At the r²SCAN level, La2 Mg1 Pd5 in I4mm shows a volume of 20.4 Å³/atom.
According to r²SCAN, α-quartz SiO2 in P3221 has a largest Pockels coefficient of 0.30 pm/V, a largest n3r of 1.11 pm/V and a largest n3r over the permittivity along the field of 0.25 pm/V.
According to GGA-PBEsol, C1 Ta4 in I4_1/amd (remark: without LO-TO splitting) has a highest zone-center phonon frequency of 626 cm-1.
At the HSE level, MgTl2SiTe4 in I-42m (-1.5% uniaxial strain along [100]) shows a lattice constant c of 7.036 Å, a density of 6.273 g/cm³, a mean distance to the nearest neighbour of 2.814 Å, a shortest distance from Mg to its first shell of neighbours of 2.817 Å, a longest distance from Mg to its first shell of neighbours of 2.817 Å and a mean transverse strain of 0.418 %.
At the HSE06 + SOC level, Ag2 In2 S1 Se3 in C2 shows a undoped Seebeck coefficient (600 K) of -703 μV/K and a undoped Seebeck coefficient (900 K) of -486 μV/K.
At the PBEsol with the coupling to phonons level, Mg1 N5 Ti4 in Immm shows a Sommerfeld coefficient γ of 11.34 mJ/(mol K²).
According to r²SCAN, a defect pair of interstitial C and substitutional B in diamond cubic Si in Fd-3m has a transition level above valence band (+1/0) of -0.10 eV and a transition level above valence band (0/-1) of 0.84 eV.
According to r²SCAN, Al2 Au2 Sr1 in P4/nmm has a phonon-limited resistivity at 300 K of 24.0 μΩ cm.
According to r²SCAN, a (110)-oriented Ca3 Cu4 Zn4 surface in I-43m has a surface energy of 1.06 J/m2.
At the r²SCAN level, NdAuGe in P63mc shows a rms displacement along one axis at 298 K (Nd) of 0.091 Å, a rms displacement along one axis at 298 K (Au) of 0.097 Å and a rms displacement along one axis at 298 K (Ge) of 0.094 Å.
According to r²SCAN+rVV10, Zn(NO3)2·2H2O in P2_1/c has a nearest neighbours (H–O) of 0.97 Å, a nearest neighbours (N–O) of 1.22 Å and a nearest neighbours (Zn–O) of 2.02 Å.
According to HISS+SOC, the (010) surface of Cu2HgGeS3Te in Cm (7.9 Å film) has a surface electron affinity of 4.01 eV.
According to r²SCAN+U, GaCrTaO6 in P42nm has a mean Bader basin volume (Ga) of 6.9 Å³, a mean Bader basin volume (Cr) of 6.8 Å³, a mean Bader basin volume (Ta) of 8.9 Å³ and a mean Bader basin volume (O) of 11.8 Å³.
According to QSGW, Al1 As1 Ga1 P1 in Pmm2 has a theoretical smallest direct gap of 2.301 eV.
According to PET-OMat-S (machine-learned potential), a neutral Hf vacancy (next to 3 C and 3 N) in Hf4Cr2CN5 in P-3m1 (48-atom cell, from the pure elements) has a formation energy of 4.42 eV.
According to r²SCAN with HSE06 band edges, Al on Zn's site in Mg2ZnO3 in Cmc21 (in the growth that favours it most) (remark: further charges may be stable) has a formation energy with Fermi level at valence band top (charge +1) of -2.94 eV and a formation energy with Fermi level at valence band top (charge 0) of 1.25 eV.
According to HSE06 + SOC, n-type carriers in Hg4 Mg1 Te5 in I-4m2 has a Seebeck coefficient at 300 K (doping 1e+18 per cm³) of -102 μV/K and a Seebeck coefficient at 300 K (doping 1e+19 per cm³) of -39 μV/K.
According to r²SCAN, Cu5 Rh1 Zn2 in Pbam has a width of hyperbolic range of 0.00 eV and a mean interband ε2 from 800 to 2500 nm of 51.
According to r²SCAN, Ba1 C2 O6 Sr1 in C2/c has a shear modulus of 25.1 GPa, a Young's modulus of 66.2 GPa, a Poisson ratio of 0.32, a density of 3.94 g/cm³, a hydrostatic bulk modulus of 59.8 GPa and a universal anisotropy index of 1.2.
According to r²SCAN+rVV10, Ca3Y3MgSe8 in R-3m has a unscreened plasma energy of free electrons of 2.52 eV, a least unscreened plasma energy over polarisations of 2.43 eV, a lowest plasmon of 1.02 eV, an interband onset of 3.17 eV, a width of clear window above plasmon of 2.15 eV and a sunlight absorbed by an opaque piece of 78 %.
According to r²SCAN, a random alloy of In2Si0.2Ge1.8O7 in C2/m has a formation energy of -1.90 eV/atom.
At the r²SCAN level, Ca3 Mn1 N3 in Cmcm shows a net magnetic moment of 0.00 μB/atom.
At the HSE level, Li2 Mg1 O4 Pd1 in P2/m shows a theoretical band gap of 2.53 eV.
According to r²SCAN+rVV10 shifted to the HSE06 gap, C20H24N4O6 in P-1 has a refractive index at long wavelengths of 1.69, an electronic permittivity of 2.87, a refractive index at 589 nm of 1.73, a birefringence at long wavelengths of 0.274, a birefringence at 589 nm of 0.302 and a Abbe number of 30.